Simulation summary

Crystal & Space group & Case & Functional & Remark & Result & expt. \\
\hline
BaMgZrSe$_4$ & P4/nbm & +0.8% (001) biaxial strain & DFT-PBEsol & without LO-TO splitting & highest zone-center phonon 333 cm⁻¹ & - \\
KCoOsP$_2$ & I$\bar{4}$m2 & - & DFT-r2SCAN & - & field gradient Vzz (P) -2.98 ×10²¹ V/m²; field gradient's asymmetry (P) 0.91 & - \\
Fr$_2$SnP$_2$ & Ibam & - & r²SCAN+rVV10 & - & energy above hull 10 meV/atom; density 5.47 g/cm³; formation energy with spin-orbit coupling -0.481 eV/atom & - \\
Mg$_2$TeS$_4$ & Fdd2 & - & DFT-r2SCAN & - & elastic constant (C11) 73.2 GPa; elastic constant (C12) 13.0 GPa; elastic constant (C13) 44.2 GPa; elastic constant (C22) 75.3 GPa; elastic constant (C23) 50.2 GPa; elastic constant (C33) 93.3 GPa & - \\
HgBiSb & C2/m & - & r²SCAN+rVV10 & - & width of hyperbolic range 0.00 eV; mean interband ε2 from 800 to 2500 nm 88 & - \\
Nb$_2$IrSe$_6$ & C2/m & - & r²SCAN+rVV10 & - & nearest neighbours (Nb–Se) 2.47 Å; nearest neighbours (Ir–Se) 2.53 Å & - \\
P63/mmc WB2(0001) on I-42m Cu2CdSiTe4(103) & - & - & r²SCAN+rVV10 & this method failed a lab check: work of separation & work of separation 2.91 J/m² & - \\
Cd$_2$GeP$_4$ & Pnma & - & HSE06+SOC & - & undoped Seebeck coefficient with scattering by density of states (600 K) -24 μV/K; undoped Seebeck coefficient with scattering by density of states (900 K) -14 μV/K & - \\
Rb$_2$GeSe$_3$ & C2/m & - & r²SCAN+rVV10 & - & calculated least direct gap 1.92 eV & - \\
AgPSe$_3$ & C2/m & - & r²SCAN+SOC & The undoped crystal's own electrons and holes change the coefficient by 10 μV/K or more up to 10¹⁹ per cm³ at 900 K, and the second set's often at heavier doping and lower temperature too. Those values hang on the gap, and on giving electrons and holes the same relaxation time. r2SCAN usually makes a gap too narrow. HSE06 gives these bands a gap of 1.53 eV & undoped Seebeck coefficient with scattering by density of states (600 K) -311 μV/K; undoped Seebeck coefficient with scattering by density of states (900 K) -176 μV/K & - \\
Sr$_2$GaAlSe$_5$ & Cmc2$_1$ & aluminum-on-gallium antisite & r²SCAN+rVV10 with HSE06 band edges & - & unpaired electrons (charge +1) 1; unpaired electrons (charge 0) 0.00 & - \\
Y$_3$Au$_8$Al$_3$ & C2/m & - & DFT-r2SCAN & - & interband ε2 (0.5 eV) 96; interband ε2 (0.75 eV) 60; interband ε2 (1 eV) 45; interband ε2 (1.25 eV) 36; interband ε2 (1.5 eV) 26; interband ε2 (2 eV) 13 & - \\
YMgB$_4$ & Pbam & - & DFT-r2SCAN & - & field gradient Vzz (Y) -1.35 ×10²¹ V/m²; field gradient's asymmetry (Y) 0.54; field gradient Vzz (Mg) -0.35 ×10²¹ V/m²; field gradient's asymmetry (Mg) 0.33; quadrupole coupling size (Mg) 1.68 MHz; highest NQR line (Mg) 0.493 MHz & - \\
MgAgAl & Pnma & - & DFT-r2SCAN & - & bulk modulus 70 GPa & - \\
dhcp aluminum & P6$_3$/mmc & - & DFT-r2SCAN & - & shear modulus 42.6 GPa; Young's modulus 111 GPa; Poisson ratio 0.30; density 2.80 g/cm³; hydrostatic bulk modulus 91.5 GPa; universal anisotropy index 0.04 & Al (Fm-3m): Young's modulus = 70 GPa (thin rod), Poisson's ratio = 0.33 (>99.5% pure), density = 2707 kg/m³ (293 K), bulk modulus = 75 GPa (293 K); Al (fcc, Fm-3m): shear modulus = 26.2 GPa (99.996 mass% purity) \\
Sc$_2$ZrGa & P4/mmm & - & SG4 & - & resistivity times mean free path, ρλ (along c) 19.48 10⁻¹⁶ Ω m² & - \\